the barium titanium ruthenium oxide Ba2TiRuO6 (P4/mmm) was studied in PBEsol, where its cell volume V (Z = 1) equals 125.5 Å³. Co2CaAsN (Cmcm) was studied in r2SCAN+rVV10, where its cell volume V (20 atoms) equals 268.8 Å³. Within r2SCAN+rVV10, BaAlBO3F2 (P63/m) is found to have a cell volume V (Z = 2) of 190.4 Å³. the lithium zinc nitride LiZnN (F-43m) was studied in RPBE, where its cell volume V (12 atoms) equals 123.5 Å³. Within r2SCAN, the Zr-V-Re compound Zr2VRe3 (R-3m) is found to have a cell volume V (hexagonal axes) of 308.2 Å³ and a number of atoms in the cell of 18. Within LDA, the La-Pd-Al compound LaPd2Al3 (P6/mmm) is found to have a cell volume V of 106.5 Å³ and a number of formula units Z of 1. Within LDA, the gallium aluminum antimonide GaAlSb2 (R3m) is found to have a cell volume V (hexagonal axes, 12 atoms) of 336.0 Å³. Within r2SCAN+U, La2NiZrO6 (P21/c) is found to have a cell volume V of 263.6 Å³ and a number of atoms in the cell of 20. Zn2HgCdMg2Te6 (P2) was studied in r2SCAN, where its cell volume V equals 349.5 Å³ and its number of formula units Z equals 1. SrLi2SiO4 (P3121) was studied in r2SCAN, where its cell volume V equals 270.7 Å³ and its number of formula units Z equals 3. Within r2SCAN, Fe2P-type BaCl2 is found to have a cell volume V (Z = 3) of 264.9 Å³. Ru2Hf2AsP (P-6) was studied in LDA, where its cell volume V equals 269.5 Å³ and its number of atoms in the cell equals 18. the Pd-Pt-Cu-Al compound PdPtCuAl (Fmmm) was studied in HSE06, where its cell volume V equals 438.8 Å³ and its number of atoms in the cell equals 32. the cesium osmium phosphide Cs2OsP2 (Ibam) was studied in r2SCAN+rVV10, where its cell volume V (Z = 4) equals 639.8 Å³. Within PBEsol, TiIn3O6 (R3) is found to have a cell volume V (hexagonal axes, 30 atoms) of 366.1 Å³. the Mg-Y compound Mg3Y (Pm-3m) was studied in PBEsol, where its cell volume V (Z = 1) equals 99.08 Å³ and its volume per atom equals 24.77 Å³. Mn2OF3 (Imma) was studied in r2SCAN+U, where its cell volume V (Z = 4) equals 286.6 Å³ and its volume per atom equals 11.94 Å³. the strontium manganese oxide Sr2Mn2O5 (Cmmm) was studied in r2SCAN+U, where its cell volume V (18 atoms) equals 232.4 Å³. Within r2SCAN+rVV10, the potassium titanium sulfide K2TiS3 (C2/c) is found to have a cell volume V (Z = 4) of 622.8 Å³. Within PBEsol, the titanium zinc nitride Ti2ZnN (C2/m) is found to have a cell volume V (Z = 2) of 101.4 Å³ and a volume per atom of 12.68 Å³. Ga3PAs2 (P3m1) was studied in PET-OMAD-S (machine-learned potential), where its cell volume V (6 atoms) equals 130.8 Å³. Within PET-OMat-S (machine-learned potential), the hafnium nitride Hf3N4 (R-3m) is found to have a cell volume V (hexagonal axes) of 253.5 Å³ and a number of formula units Z of 3. Within PBEsol, Ga2In2NAs3 (Cm) is found to have a cell volume V of 347.5 Å³, a number of atoms in the cell of 16 and a volume per atom of 21.72 Å³. Ti (Fm-3m) was studied in optB86b-vdW, where its cell volume V (4 atoms) equals 67.54 Å³ and its volume per atom equals 16.88 Å³. SnGeS2 (Pm) was studied in r2SCAN+rVV10, where its cell volume V equals 92.88 Å³ and its number of atoms in the cell equals 4. Within MACE-MPA-0 (machine-learned potential), AuPdPtSn (F-43m) is found to have a cell volume V of 281.1 Å³ and a number of formula units Z of 4. Within r2SCAN, Ta6SiC2 (P-6) is found to have a cell volume V (Z = 1) of 127.8 Å³. Within r2SCAN+rVV10, Sb2O5 (C2/c) is found to have a cell volume V (Z = 4) of 319.5 Å³. Zn4S3Te (R3m) was studied in vdW-DF3-opt1, where its cell volume V (hexagonal axes) equals 513.3 Å³, its number of formula units Z equals 3 and its volume per atom equals 21.39 Å³. Within SCAN, RbICl6 (R-3m) is found to have a cell volume V (hexagonal axes) of 729.9 Å³ and a number of formula units Z of 3. Mo3Co2Si3 (Cmcm) was studied in r2SCAN, where its cell volume V (Z = 4) equals 411.8 Å³. Tl3S4 (R-3m) was studied in r2SCAN+rVV10, where its cell volume V (hexagonal axes) equals 492.0 Å³ and its number of formula units Z equals 3.